Simulation summary

Calculations on monoclinic Hf2ZrS2Se2Te2 in C2/m with rVV10 yield a unit cell volume of 492.2 Å³, a number of formula units Z of 2 and a volume per atom of 27.34 Å³. Calculations on tetragonal Li3Co5Pt8 intermetallic in P4/mmm with DFT (r2SCAN) yield a volume of the unit cell of 213.8 Å³ and a number of atoms in the cell of 16. Calculations on orthorhombic LaCoAl2 intermetallic in Cmcm with DFT-PBE yield a volume of the unit cell of 631.7 Å³ and a number of formula units Z of 8. With DFT-PBE, we obtain for tetragonal strontium hafnium titanium oxide Sr2HfTiO6 in I4/m a cell volume of 262.7 Å³ and a number of atoms in the cell of 20.